| Compound | Space group | System | Method | Result |
|---|---|---|---|---|
| SnTi2Se6 | P-31m | +3.6% shear strain between [11-20] and [1-100] | r2SCAN+D3(BJ) | mean distance to the closest neighbouring atom 2.571 Å; minimum first-shell coordination distance d_min of Sn 2.662 Å; distance from Sn to its farthest first-shell neighbor 2.724 Å |
| Ga2B3As3Sb2 | Imm2 | on the lattice of Al2B3As3Sb2 | r²SCAN | mean distance to the closest neighbouring atom 2.251 Å; average distance from the Ga site to its 4 nearest neighbors 2.484 Å |
| CaMg2Ag2 | I4/mmm | +2% biaxial strain in the (100) plane, other dimensions held | r²SCAN | mean distance to the closest neighbouring atom 2.908 Å; minimum first-shell coordination distance d_min of Ag 2.750 Å; distance from Ag to its farthest first-shell neighbor 2.843 Å |
| ScGe | Cmcm | +1.6% biaxial strain in the (001) plane, other dimensions held | r²SCAN | mean distance to the closest neighbouring atom 2.721 Å; minimum first-shell coordination distance d_min of Sc 2.808 Å; distance from Sc to its farthest first-shell neighbor 3.084 Å |
| lead metastannate (PbSnO3) | C2/m | (100)-oriented surface, 18.8 Å film | r²SCAN | mean distance to the closest neighbouring atom 2.105 Å; vertical distance between the film's topmost and bottommost nuclei 17.11 Å; minimum nearest-neighbour distance 2.000 Å |
| SnCo7 | Fm-3m | on the lattice of Rh7Sn | GGA-PBEsol | mean distance to the closest neighbouring atom 2.716 Å; average distance from the Co site to its 12 nearest neighbors 2.716 Å |
| RbReO4 | I41/a | (001) surface, 13.0 Å film | HSE06 | mean distance to the closest neighbouring atom 1.928 Å; vertical distance between the film's topmost and bottommost nuclei 11.81 Å; minimum nearest-neighbour distance 1.714 Å |
| Mo3S5Te | P31m | on the lattice of Hf3S5Te | r2SCAN+rVV10 | mean distance to the closest neighbouring atom 2.392 Å; average distance from the Mo site to its 6 nearest neighbors 2.576 Å |
| disilicon dinitride oxide (Si2N2O) | Cmc2_1 | +2.4% shear strain between [100] and [010] | HSE06 | mean distance to the closest neighbouring atom 1.661 Å; minimum first-shell coordination distance d_min of O 1.622 Å; distance from O to its farthest first-shell neighbor 1.623 Å |
| CuGe2P3 | Imm2 | (100)-oriented surface, 7.6 Å film | r²SCAN | mean distance to the closest neighbouring atom 2.278 Å; vertical distance between the film's topmost and bottommost nuclei 6.405 Å; minimum nearest-neighbour distance 2.217 Å |
| PdAuYLa | F-43m | on the lattice of LaYIrPd | r²SCAN | mean distance to the closest neighbouring atom 3.066 Å; average distance from the Au site to its 8 nearest neighbors 3.066 Å |
| VKHFBr2 | Pmmm | on the lattice of KVHFCl2 | GGA-PBEsol | mean distance to the closest neighbouring atom 2.249 Å; average Br-site bond length (first coordination sphere) 2.414 Å |
| Pd4Ti3 | I4/mmm | (101)-oriented surface, 9.6 Å film | r²SCAN | mean distance to the closest neighbouring atom 2.574 Å; vertical distance between the film's topmost and bottommost nuclei 8.907 Å; minimum nearest-neighbour distance 2.495 Å |
| antifluorite magnesium silicide | - | (311)-oriented surface, 11.4 Å film | r²SCAN | mean distance to the closest neighbouring atom 2.595 Å; vertical distance between the film's topmost and bottommost nuclei 9.986 Å; minimum nearest-neighbour distance 2.452 Å |
| SiGeO4 | P1 | +1% biaxial strain in the (100) plane, other dimensions held | r²SCAN | mean distance to the closest neighbouring atom 1.652 Å; minimum first-shell coordination distance d_min of Ge 1.728 Å; distance from Ge to its farthest first-shell neighbor 1.744 Å |
| TiNbSe2Te2 | P3m1 | on the lattice of HfNbSe2Te2 | r2SCAN+rVV10 | mean distance to the closest neighbouring atom 2.665 Å; average distance from the Ti site to its 6 nearest neighbors 2.676 Å |